Calculated properties

CrVMoO₇ (No. 2) by r²SCAN+U -> rms displacement along one axis at 298 K (Cr) 0.072 Å, rms displacement along one axis at 298 K (V) 0.071 Å, rms displacement along one axis at 298 K (Mo) 0.085 Å, rms displacement along one axis at 298 K (O) 0.116 Å
EuAg₂SnS₄ (No. 23) by r2SCAN meta-GGA -> electrons per atom (filled shells, Ag 4d) 9.8, band centre from the valence band top (filled shells, Ag 4d) -4.56 eV, electrons per atom (filled shells, Eu 5d) 1.2, electrons per atom (filled shells, Eu 4f) 7.0, band centre from the valence band top (filled shells, Eu 4f) -0.05 eV, electrons per atom (filled shells, Sn 5s) 1.2
Sc₂TeS₂ (No. 71) by HSE06 + spin-orbit coupling -> undoped Seebeck coefficient (a, 900 K) 630 μV/K, undoped Seebeck coefficient (b, 900 K) -470 μV/K, undoped Seebeck coefficient (c, 900 K) -158 μV/K
SrPd₂Au (No. 166) by r2SCAN meta-GGA -> elastic constant (C11) 151 GPa, elastic constant (C12) 75.4 GPa, elastic constant (C13) 69.5 GPa, elastic constant (C33) 178 GPa, elastic constant (C44) 33.5 GPa, elastic constant (C14) 8.2 GPa
Ti₅Os₄Be (No. 123) by r2SCAN meta-GGA -> mean interband ε2 from 800 to 2500 nm 17
Bi2MgTe4 (R-3m) by r²SCAN+rVV10 -> calculated band gap 1.03 eV
BaSrMn2O5 (P4/mmm), at 600 K by r²SCAN+U -> frequency below which heat is carried in 100 nm grains (50%) 98 cm-1, frequency below which heat is carried in 100 nm grains (90%) 288 cm-1
Ca₃Rh (No. 63) by r²SCAN+rVV10 -> field gradient Vzz (Rh) 1.71 ×10²¹ V/m², field gradient's asymmetry (Rh) 0.46
CoO₂ (No. 62) by r2SCAN meta-GGA -> formation energy -1.10 eV per atom
SrTiV₂O₈ (No. 12), electrons by HSE06 + spin-orbit coupling -> Seebeck coefficient at 600 K (doping 1e+18 per cm³) -635 μV/K, Seebeck coefficient at 600 K (doping 1e+19 per cm³) -437 μV/K, Seebeck coefficient at 600 K (doping 1e+20 per cm³) -242 μV/K, Seebeck coefficient at 600 K (doping 1e+21 per cm³) -68 μV/K
Ba₆ZnCo₅Si₆O₂₄ (No. 1) by r²SCAN+U -> mean Bader charge (Ba) 1.65 e, mean Bader charge (Zn) 1.33 e, mean Bader charge (Co) 1.35 e, mean Bader charge (Si) 3.30 e, mean Bader charge (O) -1.57 e
Hf₄Pd₁₅Al (No. 123) by r2SCAN meta-GGA -> states at the Fermi level 0.087 per eV per atom
CoPt₃ (No. 65) by r2SCAN meta-GGA -> field gradient Vzz (Co) 4.27 ×10²¹ V/m², quadrupole coupling size (Co) 43.4 MHz, highest NQR line (Co) 9.13 MHz
Ce₂Zn₅Pb (No. 63) by r2SCAN meta-GGA -> width of hyperbolic range 0.00 eV, mean interband ε2 from 800 to 2500 nm 36
Y3RuSb6 (P21/c) by r²SCAN+rVV10 -> density 6.78 g/cm³, energy above competing phases 79 meV/atom, cohesive energy 4.50 eV/atom, states at Fermi level 0.17 per eV per atom
Bi₂₅GaO₃₉ (No. 1), Ga-on-Bi antisite (Ga_Bi), at (0.25, 0.07, 0.58), Wyckoff 1a by HSE06 hybrid DFT (remark: further charges may be stable) -> transition level above valence band (0/-2) 2.93 eV, transition level below conduction band (0/-2) 0.49 eV